cubic KBr (potassium bromide) (Pm-3m), calculated at 300 K by r2SCAN+rVV10 → wavenumber below which modes carry 50% of the heat in a polycrystal with 100 nm grains 62 cm^-1, wavenumber below which modes carry 90% of the heat in a polycrystal with 100 nm grains 93 cm^-1